DFT results

formula; symmetry; system; theory; max. power factor/τ (T = 300 K) [×10¹⁰ W/(m K² s)]; max. power factor/τ (T = 600 K) [×10¹⁰ W/(m K² s)]; max. power factor/τ (T = 900 K) [×10¹⁰ W/(m K² s)]
AlGeNa; P4/nmm; conduction electrons; HSE06 + SOC; 5.4; 20; 40